First-principles data

r2SCAN meta-GGA gives Cs2Au2Tl (C2/c) a ratio of absorption cross-section to particle volume for a small sphere suspended in water at wavelengths of 400 to 700 nm of 27 μm²/μm³ and a ratio of absorption cross-section to particle volume for a small sphere suspended in water at wavelengths of 700 to 1350 nm of 7.9 μm²/μm³.